First-principles data

## CuNi in P-6m2, 3 + 3 superlattice
CHGNet 0.3.0 (machine-learned potential) results
V/N: 11 Å³/atom

## Bi3AlSb2O11 in Pc
r²SCAN results
number of 6s electrons per bismuth atom in filled states: 1.8
occupied Bi 6s band center relative to the valence band maximum: -8.11 eV
number of 6p electrons per bismuth atom in filled states: 1.3
occupied Bi 6p band center relative to the valence band maximum: -3.57 eV
number of 3p electrons per aluminum atom in filled states: 0.7
occupied Al 3p band center relative to the valence band maximum: -3.92 eV

## Ag2HgGeSe3S in Cm, holes
HSE06 with spin–orbit coupling results
Seebeck coefficient S at T = 300 K and doping concentration 1e+18 cm⁻³: 457 μV/K
Seebeck coefficient S at T = 300 K and doping concentration 1e+19 cm⁻³: 268 μV/K
Seebeck coefficient S at T = 300 K and doping concentration 1e+20 cm⁻³: 129 μV/K
Seebeck coefficient S at T = 300 K and doping concentration 1e+21 cm⁻³: 72 μV/K

## SnTc2F8 in C2/m
r²SCAN+rVV10 results
mh* (∥ b): 0.68 mₑ
effective mass of holes at 7° to the a-axis: 1.1 mₑ
effective hole mass along a direction tilted 7° from the normal to the a–b plane: 6.7 mₑ

## indium(I) sulfide in P31m
r²SCAN+rVV10 results
ε2 at 3 eV excluding the intraband (Drude) term: 16
ε2 at 5 eV excluding the intraband (Drude) term: 6.0

## VTaSe4 in P2/c
HSE results
remark: doubtful
V/N: 22 Å³/atom

## germanium, vanadium interstitial migration, singly positive, unpaired electrons: 4
HSE results
activation energy for 3D migration: 0.67 eV

## Rb2HgTeS in P21/m
r²SCAN+rVV10 results
B/G: 2.46
longitudinal sound velocity: 2.29 km s⁻¹
shear sound velocity: 1.18 km s⁻¹
vm: 1.32 km s⁻¹
Debye temp.: 117 K
lower limit of lattice thermal conductivity: 0.23 W m-1 K-1

## RbFeNbTe3 in P21/m
HSE results
theoretical band gap Eg: 0.3 eV

## MnH2I4 in P-1
r²SCAN+U+rVV10 results
ΔE to next VB (same spin): 0.31 eV

## Sc2Ti4O11 in C2/m
MACE-MPA-0 (machine-learned potential) results
lowest optical phonon frequency at Γ (imaginary shown as negative): 106.6 cm^-1

## tungsten trioxide in Pbcn
r²SCAN results
electron band mass: 0.45 mₑ
measured: WO3 (P21/c): electron mass 0.9 m_e (298 K, approximate value)

## Mg4ScAlO7 in P63/mmc
GGA-PBEsol results
theoretical min. direct gap: 3.402 eV

## C17H14N2O in P-1
r²SCAN+rVV10 results
nearest-neighbour H–N distance: 1.02 Å
nearest-neighbour C–H distance: 1.08 Å
nearest-neighbour C–N distance: 1.16 Å
nearest-neighbour C–O distance: 1.23 Å
nearest-neighbour C–C distance: 1.36 Å

## SrCuSeF in P4/nmm, -1% uniaxial strain along [110]
HSE results
remark: without LO-TO splitting
maximum zone-center phonon frequency (no LO-TO splitting): 303 cm^-1

## NiP3O9 in Pbcm
r²SCAN+U results
dE_g/dP: 43.7 meV/GPa
theoretical dE_g/d ln V: -2.20 eV
theoretical logarithmic volume derivative of the minimum direct bandgap: -1.99 eV
logarithmic volume derivative of the magnetic moment: 1.55
bulk modulus under hydrostatic loading: 50.4 GPa